We ran PBEsol on hexagonal Mn3N [P-6m2, no. 187] and found that its volume of the unit cell is 35.76 Å³ and its number of atoms in the cell is 4.
When orthorhombic Bi2AgLiO4 [Iba2, no. 45] is calculated with optB86b-vdW, the volume of the unit cell (32 atoms) is 476.8 Å³.
We ran PBEsol on rhombohedral Zr3N2 [R-3m, no. 166] and found that its volume of the unit cell (hexagonal axes, Z = 3) is 213.0 Å³.
We ran PBEsol on rhombohedral W5Ti2 [R-3m, no. 166] and found that its volume of the unit cell (hexagonal axes, Z = 3) is 327.0 Å³ and its volume per atom is 15.57 Å³.
We ran PET-MAD-S 1.6+D3(BJ) (machine-learned potential) on monoclinic SiTeI [C2/m, no. 12] and found that its volume of the unit cell (12 atoms) is 424.6 Å³ and its volume per atom is 35.38 Å³.
When monoclinic C8H4N2O2 [P21/c, no. 14] is calculated with r2SCAN+D3(BJ), the volume of the unit cell (32 atoms) is 337.0 Å³.
We ran MACE-MPA-0 (machine-learned potential) on rutile germanium dioxide [P42/mnm, no. 136] and found that its volume of the unit cell (6 atoms) is 58.37 Å³ and its volume per atom is 9.728 Å³.
We ran r²SCAN on RbZnCl3 [Cmcm] and found that its volume of the unit cell (Z = 4) is 594.4 Å³.
When trigonal AlCo2Si2 [P-3m1, no. 164] is calculated with r²SCAN, the volume of the unit cell is 60.10 Å³ and the number of atoms in the cell is 5.
We ran rev-vdW-DF2 on Ti2Sn2S5Se3 [P3m1] and found that its volume of the unit cell is 267.4 Å³ and its number of formula units Z is 1.
We ran r²SCAN on Ba2BiTaO6 [R-3] and found that its volume of the unit cell (hexagonal axes, Z = 3) is 474.0 Å³.
We ran r²SCAN on trigonal TiGa2Ba3O8 [P-3m1, no. 164] and found that its volume of the unit cell is 207.6 Å³ and its number of atoms in the cell is 14.